DFT (r2SCAN) predicts that B1 gallium nitride (remark: doubtful: two programs disagree under PBEsol) has a direction-averaged lattice contribution to the thermal conductivity at 300 K of 11.93 W/mK and a direction-averaged lattice contribution to the thermal conductivity at 300 K with every element isotopically pure of 12.00 W/mK. When GaN (wurtzite, P63mc) is measured, the thermal conductivity is 2 W/(cm K).
PET-MAD-S 1.6 (machine-learned potential) gives CuAu-I Ga$_{0.5}$Al$_{0.5}$As a direction-averaged lattice contribution to the thermal conductivity at 300 K of 40.14 W/mK, a 300 K lattice thermal conductivity (LTC) transverse to the c axis of 41.71 W/mK, a lattice thermal conductivity in the c direction at 300 K of 37.00 W/mK and a direction-averaged lattice contribution to the thermal conductivity at 300 K with every element isotopically pure of 40.88 W/mK. Measurements on Ga0.5Al0.5As (alloy, F-43m) find a thermal conductivity of 11 W/(m K) (alloy).